First-principles data

BaPdLiZn (R3m, No. 160) / HSE / unit cell volume (hexagonal axes) 300.9 Å³ / number of formula units Z 3
ThPt$_2$ (Fd-3m, No. 227) / MACE-MPA-0 (machine-learned potential) / unit cell volume 479.8 Å³ / number of atoms in the cell 24
Zr$_3$Si$_3$N$_8$ (R3, No. 146) / GGA-PBE / unit cell volume (hexagonal axes, Z = 3) 505.1 Å³
CsCl-type LaZn / r²SCAN / unit cell volume (2 atoms) 52.85 Å³
CoTi$_2$S$_4$ (C2/m, No. 12) / GGA-PBEsol / unit cell volume 207.2 Å³ / number of formula units Z 2
Na$_2$CdBrCl$_3$ (Amm2, No. 38) / r²SCAN / unit cell volume (14 atoms) 359.1 Å³
V$_2$W$_3$SiC$_4$ (P-6m2, No. 187) / GGA-PBE / unit cell volume (Z = 1) 108.4 Å³
IrAu3Zn4 (R3) / r²SCAN / unit cell volume (hexagonal axes, 24 atoms) 370.3 Å³ / volume per atom 15.43 Å³
BaPbHfZrO$_6$ (Cm, No. 8) / LDA / unit cell volume (Z = 2) 277.4 Å³
Ni$_5$Al$_3$ (Cmmm, No. 65) / optB88-vdW / unit cell volume (16 atoms) 188.9 Å³ / volume per atom 11.81 Å³
delafossite CuAlO2 (R-3m) / GGA-PBE / unit cell volume (hexagonal axes, 12 atoms) 123.0 Å³ / volume per atom 10.25 Å³
Co$_2$P$_2$O$_7$·2H$_2$O (P2$_1$/c, No. 14) / r²SCAN+U / unit cell volume 650.8 Å³ / number of formula units Z 4